Simulation summary

Crystal, Symmetry, Method, Electron density of states mass [m_e], Effective density of conduction states at 300 K [per cm³], Distance to the next conduction band [eV], Hole mass [m_e], Hole density of states mass [m_e], Effective density of valence states at 300 K [per cm³]
Ac2MgH8, Imm2, DFT (r2SCAN), 0.77, 1.7e+19, 1.31, 0.58, 1.2, 3.4e+19
FrYCdS3, Cmcm, r2SCAN+rVV10, 0.46, 7.8e+18, 0.15, 1.6, 2.6, 1.1e+20